Simulation summary

With PBEsol, we obtain for MgY₃C (Pm3̄m) a cell volume (5 atoms) of 119.7 Å³.

Calculations on carborundum (P3m1) with PBEsol yield a cell volume (Z = 5) of 103.4 Å³.

With r²SCAN, we obtain for LiIr (P6̄m2) a cell volume of 26.50 Å³ and a number of atoms in the cell of 2.

Calculations on Li₄Sr₃As₂P₂ (Immm) with r²SCAN yield a cell volume of 456.5 Å³, a number of atoms in the cell of 22 and a volume per atom of 20.75 Å³.